Simulation summary

At the DFT (r2SCAN) level, cubic GaRh2Se4 [Fd-3m, cubic] shows a unscreened plasma energy of free electrons of 1.62 eV, a lowest plasmon of 19.57 eV, a sunlight absorbed by an opaque piece of 58 %, a daylight through a 10 nm film of 31 % and a mean interband ε2 from 800 to 2500 nm of 13. At the DFT (r2SCAN) level, monoclinic Ca2Mg3Pt2Sn [Cm, monoclinic] shows a unscreened plasma energy of free electrons of 3.57 eV, a least unscreened plasma energy over polarisations of 2.23 eV, a lowest plasmon of 11.41 eV, a plasmonic quality −ε1/ε2 at 633 nm of 0.50, a sunlight absorbed by an opaque piece of 37 % and a daylight through a 10 nm film of 39 %.